V$_{2}$O$_{5}$(001) with a LuVO$_{4}$(100) overlayer by r2SCAN+rVV10 => work of separation 0.50 J/m2, shortest film–substrate distance 2.42 Å, interface dipole potential step ΔV 0.48 eV
NaZnP (P4/nmm) by hybrid DFT (HSE06) => theoretical lowest direct bandgap 1.77 eV
D022 Al$_{3}$Nb by SCAN => theoretical electronic band gap 0.0 eV [experiment: Al3Nb (phase not stated): band gap 0 eV (metallic, no gap)]
InCr$_{2}$Si (P1) by DFT (r2SCAN) => maximum on-site magnetic moment 2.24 μB, magnetisation μ$_{0M}$ 0.00 T, magnitude of the spin polarization at the Fermi level 5 %
KTi2OTe2 (P4/mmm) by r2SCAN+rVV10 => surface energy weighted by Wulff facet area fractions 0.60 J/m2, relative area of the most exposed facet family in the Wulff construction 45 %, flatness of the equilibrium crystal habit 1.95, elongation of the Wulff shape 1, particle sphericity from the Wulff construction 0.86, 5 nm particle formation energy -1.568 eV atom⁻¹
In$_{2}$RuMg (Cmcm) by DFT (r2SCAN) => principal component of the electric field gradient at the magnesium site -2.03 ×10²¹ V/m², EFG asymmetry parameter η at the Mg site 0.94, unsigned quadrupole coupling constant (QCC) of Mg 9.75 MHz, Mg NQR frequency ν$_{NQR}$ (highest line) 2.60 MHz, principal component of the electric field gradient at the ruthenium site 2.25 ×10²¹ V/m², EFG asymmetry parameter η at the Ru site 0.42
AlLaTe$_{2}$ (Pm) by HSE06 with spin–orbit coupling => carrier concentration n = p in the undoped material at 300 K 1e+14 per cm³, carrier concentration n = p in the undoped material at 600 K 7.9e+16 per cm³, carrier concentration n = p in the undoped material at 900 K 1.1e+18 per cm³
Au$_{6}$Sc$_{5}$Y (Immm) by DFT (r2SCAN) => imaginary dielectric function ε$_{2}$ (interband only) at 0.5 eV 76, imaginary dielectric function ε$_{2}$ (interband only) at 0.75 eV 32, imaginary dielectric function ε$_{2}$ (interband only) at 1 eV 15, imaginary dielectric function ε$_{2}$ (interband only) at 1.25 eV 8.5, imaginary dielectric function ε$_{2}$ (interband only) at 1.5 eV 7.1, imaginary dielectric function ε$_{2}$ (interband only) at 2 eV 6.0